Computed values

Q: What does DFT-r2SCAN give for Tl₃TiOF₅ (#1)?
A: The conduction-band density-of-states effective mass is 8.4 m0, the electron effective density of states (Nc) at room temperature is 6.1e+20 cm⁻³, the energy separation to the next conduction band is 0.13 eV, the effective mass of holes is 1.9 m0, the hole DOS mass mdh is 2.4 m0 and the valence band effective density of states Nv at room temperature is 9.6e+19 cm⁻³.

Task: estimate the DFT-r2SCAN result for half-Heusler LuPtSb (#216).
Answer: conduction-band density-of-states effective mass 0.027 m0, electron effective density of states (Nc) at room temperature 1.1e+17 cm⁻³, energy separation to the next conduction band 1.45 eV, effective mass of holes 0.21 m0, hole DOS mass mdh 0.73 m0 and valence band effective density of states Nv at room temperature 1.6e+19 cm⁻³

Task: estimate the r2SCAN+rVV10 result for C₉H₁₄Br₄ (#2).
Answer: conduction-band density-of-states effective mass 3.6 m0, electron effective density of states (Nc) at room temperature 1.7e+20 cm⁻³, energy separation to the next conduction band 0.06 eV, effective mass of holes 9.2 m0, hole DOS mass mdh 8.5 m0 and valence band effective density of states Nv at room temperature 6.3e+20 cm⁻³

Q: What does r2SCAN+rVV10 give for K₂NbI₂Br₄ (#12)?
A: The conduction-band density-of-states effective mass is 4.4 m0, the electron effective density of states (Nc) at room temperature is 2.3e+20 cm⁻³, the energy offset of the next same-spin conduction band is 0.00 eV, the effective mass of holes is 14 m0, the hole DOS mass mdh is 12 m0 and the valence band effective density of states Nv at room temperature is 1e+21 cm⁻³.

Q: What does DFT-r2SCAN give for KSrPuO₄ (#8)?
A: The conduction-band density-of-states effective mass is 18 m0, the electron effective density of states (Nc) at room temperature is 1.9e+21 cm⁻³, the energy offset of the next same-spin conduction band is 0.19 eV, the energy offset to the CBM of the other spin channel is 0.03 eV, the effective mass of holes is 5.0 m0 and the hole DOS mass mdh is 4.6 m0.

Q: What does r2SCAN+rVV10 give for K₂CaMgP₂ (#72)?
A: The conduction-band density-of-states effective mass is 0.29 m0, the electron effective density of states (Nc) at room temperature is 4e+18 cm⁻³, the energy separation to the next conduction band is 0.51 eV, the effective mass of holes is 1.6 m0, the hole DOS mass mdh is 3.1 m0 and the valence band effective density of states Nv at room temperature is 1.4e+20 cm⁻³.

Q: What does DFT-r2SCAN give for cubic lanthanum oxide?
A: The conduction-band density-of-states effective mass is 0.70 m0, the electron effective density of states (Nc) at room temperature is 1.5e+19 cm⁻³, the energy separation to the next conduction band is 0.36 eV, the effective mass of holes is 3.1 m0, the hole DOS mass mdh is 2.4 m0 and the valence band effective density of states Nv at room temperature is 9.4e+19 cm⁻³.

Task: estimate the DFT-r2SCAN result for Rb2U3O8(TeO3)2 (P-1).
Answer: conduction-band density-of-states effective mass 23 m0, electron effective density of states (Nc) at room temperature 2.8e+21 cm⁻³, energy separation to the next conduction band 0.01 eV, effective mass of holes 4.7 m0, hole DOS mass mdh 3.9 m0 and valence band effective density of states Nv at room temperature 2e+20 cm⁻³

Q: What does r2SCAN+rVV10 give for KCaNpBr₆ (#163)?
A: The conduction-band density-of-states effective mass is 24 m0, the electron effective density of states (Nc) at room temperature is 2.9e+21 cm⁻³, the energy offset of the next same-spin conduction band is 0.00 eV, the hole DOS mass mdh is 15 m0, the valence band effective density of states Nv at room temperature is 1.5e+21 cm⁻³ and the E(VB) − E(VB−1) in the spin channel of the valence-band maximum is 0.00 eV.

Q: What does DFT-r2SCAN give for KEuPdO3 (C2/m)?
A: The conduction-band density-of-states effective mass is 7.3 m0, the electron effective density of states (Nc) at room temperature is 5e+20 cm⁻³, the energy offset of the next same-spin conduction band is 0.11 eV, the energy offset to the CBM of the other spin channel is 0.74 eV, the effective mass of holes is 3.3 m0 and the hole DOS mass mdh is 5.4 m0.

Q: What does r2SCAN+rVV10 give for TlAsS2 (P21/c)?
A: The conduction-band density-of-states effective mass is 0.98 m0, the electron effective density of states (Nc) at room temperature is 2.4e+19 cm⁻³, the energy separation to the next conduction band is 0.00 eV, the effective mass of holes is 1.5 m0, the hole DOS mass mdh is 2.7 m0 and the valence band effective density of states Nv at room temperature is 1.1e+20 cm⁻³.

Q: What does DFT-r2SCAN give for BaCu₂P₂S₆ (#2)?
A: The conduction-band density-of-states effective mass is 1.6 m0, the electron effective density of states (Nc) at room temperature is 5.3e+19 cm⁻³, the energy separation to the next conduction band is 0.48 eV, the effective mass of holes is 2.1 m0, the hole DOS mass mdh is 2.7 m0 and the valence band effective density of states Nv at room temperature is 1.1e+20 cm⁻³.

Q: What does DFT-r2SCAN give for YPdF7 (P21/c)?
A: The conduction-band density-of-states effective mass is 10 m0, the electron effective density of states (Nc) at room temperature is 8.1e+20 cm⁻³, the energy separation to the next conduction band is 0.00 eV, the effective mass of holes is 6.5 m0, the hole DOS mass mdh is 12 m0 and the valence band effective density of states Nv at room temperature is 9.9e+20 cm⁻³.

Task: estimate the DFT-r2SCAN result for Na₂MgSi (#194).
Answer: conduction-band density-of-states effective mass 0.43 m0, electron effective density of states (Nc) at room temperature 7e+18 cm⁻³, energy separation to the next conduction band 2.59 eV, effective mass of holes 0.63 m0, hole DOS mass mdh 3.3 m0 and valence band effective density of states Nv at room temperature 1.5e+20 cm⁻³

Task: estimate the DFT-r2SCAN result for Li₆CuF₈ (#139).
Answer: conduction-band density-of-states effective mass 6.5 m0, electron effective density of states (Nc) at room temperature 4.1e+20 cm⁻³, energy offset to the CBM of the other spin channel 4.51 eV, effective mass of holes 12 m0, hole DOS mass mdh 6.7 m0 and valence band effective density of states Nv at room temperature 4.3e+20 cm⁻³

Q: What does r2SCAN+rVV10 give for CsYCdTe₃ (#63)?
A: The conduction-band density-of-states effective mass is 0.89 m0, the electron effective density of states (Nc) at room temperature is 2.1e+19 cm⁻³, the energy separation to the next conduction band is 0.14 eV, the effective mass of holes is 0.50 m0, the hole DOS mass mdh is 0.74 m0 and the valence band effective density of states Nv at room temperature is 1.6e+19 cm⁻³.

Task: estimate the r2SCAN+U+rVV10 result for VBrCl3 (P21/m).
Answer: conduction-band density-of-states effective mass 11 m0, electron effective density of states (Nc) at room temperature 8.6e+20 cm⁻³, energy offset of the next same-spin conduction band 0.00 eV, effective mass of holes 5.0 m0, hole DOS mass mdh 4.2 m0 and valence band effective density of states Nv at room temperature 2.2e+20 cm⁻³

Q: What does DFT-r2SCAN give for K₂PbHgF₆ (#99)?
A: The conduction-band density-of-states effective mass is 1.2 m0, the electron effective density of states (Nc) at room temperature is 3.2e+19 cm⁻³, the energy separation to the next conduction band is 3.11 eV, the effective mass of holes is 0.94 m0, the hole DOS mass mdh is 1.0 m0 and the valence band effective density of states Nv at room temperature is 2.5e+19 cm⁻³.

Q: What does DFT-r2SCAN give for Na₂HfSe₂S (#12)?
A: The conduction-band density-of-states effective mass is 0.73 m0, the electron effective density of states (Nc) at room temperature is 1.6e+19 cm⁻³, the energy separation to the next conduction band is 0.30 eV, the effective mass of holes is 0.80 m0, the hole DOS mass mdh is 1.6 m0 and the valence band effective density of states Nv at room temperature is 5.3e+19 cm⁻³.

Task: estimate the DFT-r2SCAN result for SrSnSiS₄ (#11).
Answer: conduction-band density-of-states effective mass 2.0 m0, electron effective density of states (Nc) at room temperature 6.9e+19 cm⁻³, energy separation to the next conduction band 0.30 eV, effective mass of holes 0.96 m0, hole DOS mass mdh 1.5 m0 and valence band effective density of states Nv at room temperature 4.5e+19 cm⁻³

Q: What does DFT-r2SCAN give for Y2InO4Br (Cmcm)?
A: The conduction-band density-of-states effective mass is 0.42 m0, the electron effective density of states (Nc) at room temperature is 6.8e+18 cm⁻³, the energy separation to the next conduction band is 1.00 eV, the effective mass of holes is 2.7 m0, the hole DOS mass mdh is 5.2 m0 and the valence band effective density of states Nv at room temperature is 3e+20 cm⁻³.

Q: What does DFT-r2SCAN give for YNiIO₆ (#149)?
A: The conduction-band density-of-states effective mass is 0.69 m0, the electron effective density of states (Nc) at room temperature is 1.4e+19 cm⁻³, the energy offset of the next same-spin conduction band is 0.51 eV, the effective mass of holes is 7.7 m0, the hole DOS mass mdh is 8.5 m0 and the valence band effective density of states Nv at room temperature is 6.2e+20 cm⁻³.

Q: What does r2SCAN+rVV10 give for Fr2CaI2Cl2 (I4/mmm)?
A: The conduction-band density-of-states effective mass is 0.32 m0, the electron effective density of states (Nc) at room temperature is 4.5e+18 cm⁻³, the energy separation to the next conduction band is 0.07 eV, the effective mass of holes is 2.0 m0, the hole DOS mass mdh is 6.4 m0 and the valence band effective density of states Nv at room temperature is 4.1e+20 cm⁻³.

Task: estimate the DFT-r2SCAN result for FrCuF₄ (#127).
Answer: conduction-band density-of-states effective mass 8.9 m0, electron effective density of states (Nc) at room temperature 6.7e+20 cm⁻³, energy separation to the next conduction band 0.00 eV, effective mass of holes 2.7 m0, hole DOS mass mdh 9.5 m0 and valence band effective density of states Nv at room temperature 7.4e+20 cm⁻³